AlAuCu (space group F4̄3m, #216) by SevenNet-0 (machine-learned potential) -> unit cell volume 207.1 Å³, number of formula units Z 4